NaRhZrO4 in Imma, #74, Rh antisite on the Zr site (Rh_Zr) by r²SCAN with HSE06 band edges (remark: further charges may be stable; Its formation energy is below zero at every Fermi level, so either the crystal takes up this defect in bulk, or a competing phase that would limit it isn't listed) → E_rel (e⁻ capture at q = 0) 0.41 eV, mean phonon energy Eph for capture of an electron by the 0 charge state 65 meV, HR factor S, lower limit (e⁻ capture, charge state 0) 6.3
diamond cubic Si in Fd-3m, Ba on Si's site by r²SCAN with HSE06 band edges → E_rel (e⁻ capture at q = +1) 0.12 eV, mean phonon energy Eph for capture of an electron by the +1 charge state 39 meV, HR factor S, lower limit (e⁻ capture, charge state +1) 3.1